Simulation summary

crystal	symmetry	functional	result
monoclinic Ni4SrP6	C2/c	r2SCAN meta-GGA	volume of the conventional unit cell (44 atoms) 649.9 Å³
hexagonal Al3Pt3Hf2	P63/mmc	DFT (PBE)	unit cell volume (16 atoms) 266.6 Å³; volume per atom 16.66 Å³
triclinic Al3Mn	P-1	r2SCAN meta-GGA	unit cell volume (16 atoms) 240.8 Å³
monoclinic In2B2PSbAs2	Pm	mBEEF	unit-cell volume (8 atoms) 164.6 Å³
D019 SnTi3	P63/mmc	DFT (PBE)	unit-cell volume (Z = 2) 146.5 Å³
tetragonal ordered Mg0.25Hg0.75Te	I-42m	r2SCAN meta-GGA	volume of the unit cell 561.3 Å³; number of atoms in the cell 16; volume per atom 35.08 Å³
ThTeS	Pnma	r2SCAN meta-GGA	volume of the conventional unit cell 319.8 Å³; number of formula units Z 4
hexagonal ordered InSe0.5S0.5	P-6m2	DFT-LDA	unit cell volume (8 atoms) 210.4 Å³